{"compound": "orthorhombic Fe2Pd7", "space_group": "Fmmm", "method": "DFT-r2SCAN", "nearest neighbours (Fe–Pd) [Å]": 2.62, "nearest neighbours (Pd–Pd) [Å]": 2.68}
{"compound": "monoclinic Zn2Ge2As3P", "space_group": "C2", "method": "DFT-r2SCAN", "electrons per atom (filled shells, Zn 3d)": 10, "band centre from the valence band top (filled shells, Zn 3d) [eV]": -7.08, "electrons per atom (filled shells, Ge 4s)": 1.3, "band centre from the valence band top (filled shells, Ge 4s) [eV]": -9.74, "electrons per atom (filled shells, Ge 4p)": 2.4, "electrons per atom (filled shells, As 4s)": 1.7}
{"compound": "Ce(SO4)2·4H2O", "space_group": "Fddd", "method": "DFT-HSE06", "calculated least direct gap [eV]": 2.72, "calculated band gap with spin-orbit coupling [eV]": 2.56, "calculated least direct gap with spin-orbit coupling [eV]": 2.56}
{"compound": "monoclinic Hf2VSe6", "space_group": "C2/m", "method": "DFT-HSE06", "calculated band gap [eV]": 0.0}